r2SCAN+rVV10 shifted to the HSE06 gap run on RbKHfS₃ in C2/c, no. 15 finished: refractive index n for 589 nm light polarised nearly normal to the b–c plane = 2.03, refractive index n along [010] at λ = 589 nm = 2.20, refractive index at 10° from [001] at a wavelength of 589 nm = 2.24